{"compound": "Lu6TaNbO14", "space_group": "C2/m, #12", "method": "PBE", "cell volume V [Å³]": 553.6, "number of formula units Z": 2}
{"compound": "CsDySb2Te5", "space_group": "Pnma, #62", "method": "r²SCAN+rVV10", "conventional cell volume [Å³]": 1322, "number of atoms in the cell": 36}
{"compound": "Sb2SiTe4", "space_group": "R-3m, #166", "method": "rev-vdW-DF2", "unit-cell volume (hexagonal axes, Z = 3) [Å³]": 638.2, "volume per atom [Å³]": 30.39}
{"compound": "ordered In0.5Ga0.5P0.5As0.5", "space_group": "Pmm2, #25", "method": "PBE", "unit-cell volume (4 atoms) [Å³]": 100.1}
{"compound": "defect chalcopyrite HgIn2Te4", "space_group": "I-4", "method": "PBEsol", "volume of the conventional unit cell [Å³]": 479.9, "number of atoms in the cell": 14}
{"compound": "ReIr2Ge5As2", "space_group": "I4mm", "method": "r2SCAN", "cell volume [Å³]": 665.6, "number of atoms in the cell": 40}
{"compound": "zinc-blende cadmium selenide", "space_group": "F-43m, #216", "method": "r2SCAN", "cell volume [Å³]": 231.3, "number of formula units Z": 4, "volume per atom [Å³]": 28.91}
{"compound": "Na2AgNbO4", "space_group": "I-42m, #121", "method": "r²SCAN+D3(BJ)", "unit cell volume (Z = 2) [Å³]": 249.5}
{"compound": "SrCl2 (strontium chloride)", "space_group": "P6_3/mmc, #194", "method": "LDA", "conventional cell volume (Z = 2) [Å³]": 136.0, "volume per atom [Å³]": 22.67}
{"compound": "LaNdFeO4", "space_group": "I4mm", "method": "SevenNet-0 (machine-learned potential)", "unit cell volume (Z = 2) [Å³]": 205.7, "volume per atom [Å³]": 14.69}
{"compound": "ZnI2", "space_group": "P42/nmc", "method": "LDA", "volume of the unit cell [Å³]": 204.5, "number of formula units Z": 2}
{"compound": "B32 LiCd", "method": "PBEsol", "unit cell volume (Z = 8) [Å³]": 289.1, "volume per atom [Å³]": 18.07}